Simulation summary

r2SCAN with spin–orbit coupling predicts that hole carriers in beta′-As2Te3 (remark: The undoped crystal's own electrons and holes change the coefficient by 10 μV/K or more up to 10¹⁹ per cm³ at 600 K and up to 10²⁰ at 900 K, and the second set's often at heavier doping and lower temperature too. Those values, of which some even have their sign reversed, hang on the gap, and on giving electrons and holes the same relaxation time. r2SCAN usually makes a gap too narrow. In the DFT code and without spin-orbit coupling, HSE06 gives these bands a gap of 0.62 eV) has a peak τ-scaled power factor σS²/τ at 300 K under the constraint abs(S) ≥ 100 μV K⁻¹ of 12 ×10¹⁰ W/(m K² s).